Computed values

When GaAl₃As₂P₂ [No. 6] (-1.5% [010] uniaxial strain) is calculated with SevenNet-0+D3(BJ) (machine-learned potential), the strain-induced change in total energy is 1.330 meV/atom and the uniaxial stress (tension positive) is -1.294 GPa. When wurtzite-derived Zn₂PN₃ ((010) plane strained biaxially by +2%, remaining dimensions unchanged) is calculated with r2SCAN meta-GGA, the strain-induced change in total energy is 11.59 meV/atom and the ⟨σ∥⟩ (tension positive) is 8.515 GPa. When Sn₅SSe₃Te [No. 160] (-0.75% [0001] uniaxial strain) is calculated with DFT (PBEsol), the strain-induced change in total energy is 0.257 meV/atom and the uniaxial stress (tension positive) is -0.382 GPa. We ran r2SCAN meta-GGA on the strontium scandium oxide Sr₂Sc₂O₅ [No. 123] (-1% [100] uniaxial strain) and found that its strain-induced change in total energy is 0.090 meV/atom and its uniaxial stress (tension positive) is -0.196 GPa. We ran PET-MAD-S 1.6 (machine-learned potential) on Ta3MoN2 [P3m1] (+3% biaxial strain in the (0001) plane, other dimensions held) and found that its strain-induced change in total energy is 37.11 meV/atom and its ⟨σ∥⟩ (tension positive) is 14.04 GPa. We ran rVV10 on C₁₂H₄I₄O₂S₄ [No. 2] ((100) plane strained biaxially by +1%, remaining dimensions unchanged) and found that its strain-induced change in total energy is 0.375 meV/atom and its ⟨σ∥⟩ (tension positive) is 0.330 GPa. We ran r2SCAN meta-GGA on NaLiTeO₄ [No. 82] (uniaxial ε_[110] = +2.4%, ε⊥ = 0) and found that its strain-induced change in total energy is 1.376 meV/atom and its uniaxial stress (tension positive) is 1.129 GPa. We ran DFT (PBEsol) on the strontium calcium oxide Sr₂CaO₃ [No. 164] (biaxial ε∥ = -1%, (0001) plane) and found that its strain-induced change in total energy is 2.185 meV/atom and its ⟨σ∥⟩ (tension positive) is -2.049 GPa. We ran r2SCAN meta-GGA on the cadmium indium tin oxide CdIn₂SnO₆ [No. 146] (-1.5% [11̄00] uniaxial strain) and found that its strain-induced change in total energy is 1.653 meV/atom and its uniaxial stress (tension positive) is -2.741 GPa. We ran SevenNet-0 (machine-learned potential) on Rh3Pt3Au2Zn4 [I4/mmm] (-2.4% uniaxial strain along [001], other dimensions held) and found that its strain-induced change in total energy is 5.709 meV/atom and its uniaxial stress (tension positive) is -5.124 GPa. We ran DFT-LDA on SnGeO₄ [No. 47] (+4.5% [100] uniaxial strain) and found that its strain-induced change in total energy is 20.83 meV/atom and its uniaxial stress (tension positive) is 13.76 GPa. We ran DFT (PBEsol) on Hg₂Cd₃S₄Te [No. 160] ((101̄0) plane strained biaxially by +2.25%, remaining dimensions unchanged) and found that its strain-induced change in total energy is 9.171 meV/atom and its ⟨σ∥⟩ (tension positive) is 2.536 GPa. We ran PET-OMat-S (machine-learned potential) on the Nb-Al-Mo compound NbAlMo₆ [No. 123] ((001) plane strained biaxially by +4.5%, remaining dimensions unchanged) and found that its strain-induced change in total energy is 85.06 meV/atom and its ⟨σ∥⟩ (tension positive) is 17.42 GPa. When KHS (potassium hydrosulfide) [No. 11] (biaxial ε∥ = +1.2%, (001) plane) is calculated with DFT (PBEsol), the strain-induced change in total energy is 0.757 meV/atom and the ⟨σ∥⟩ (tension positive) is 0.435 GPa. When BeO (beryllium oxide) [No. 136] (biaxial ε∥ = +2.4%, (001) plane) is calculated with DFT (PBEsol), the strain-induced change in total energy is 9.728 meV/atom and the ⟨σ∥⟩ (tension positive) is 9.458 GPa. We ran WC on chalcopyrite AgGaS2 [I-42d] (-1.5% uniaxial strain along [001]) and found that its strain-induced change in total energy is 0.428 meV/atom and its uniaxial stress (tension positive) is -0.417 GPa. When InAl₃P₂As₂ [No. 160] (biaxial ε∥ = -1%, (0001) plane) is calculated with r2SCAN-L, the strain-induced change in total energy is 2.744 meV/atom and the ⟨σ∥⟩ (tension positive) is -1.727 GPa. We ran DFT (PBEsol) on stannite Cu2ZnSiTe4 [I-42m] (-1.5% uniaxial strain along [110]) and found that its strain-induced change in total energy is 1.327 meV/atom and its uniaxial stress (tension positive) is -1.097 GPa. When PbHg₃SSe₃ [No. 156] (biaxial ε∥ = -1.5%, (0001) plane) is calculated with DFT (PBEsol), the strain-induced change in total energy is 3.130 meV/atom and the ⟨σ∥⟩ (tension positive) is -1.089 GPa. We ran MS-B86bl on HgZn3STe3 [R3m] (+0.75% biaxial strain in the (0001) plane) and found that its strain-induced change in total energy is 0.092 meV/atom and its ⟨σ∥⟩ (tension positive) is 0.557 GPa. We ran Stillinger-Weber (force field) on CdZn4S2Te3 [R3m] (+1.6% biaxial strain in the (10-10) plane, other dimensions held) and found that its strain-induced change in total energy is 6.486 meV/atom and its ⟨σ∥⟩ (tension positive) is 2.421 GPa. When In₂AlN₂As [No. 156] (biaxial ε∥ = -1%, (0001) plane) is calculated with GAM (remark: doubtful), the strain-induced change in total energy is 1.892 meV/atom. When the Al-Ni compound AlNi [No. 12] (biaxial ε∥ = -3%, (001) plane) is calculated with MEAM (force field) (remark: doubtful: it relaxed to a cell whose proportions differ from the given one's by over 8%), the strain-induced change in total energy is 21.29 meV/atom and the ⟨σ∥⟩ (tension positive) is -9.098 GPa. We ran bond-order (force field) on CdTe (cadmium telluride) [No. 136] (shear strain of +2.25% between the [001] and [110] directions) and found that its strain-induced change in total energy is 0.661 meV/atom and its shear stress τ is 0.258 GPa.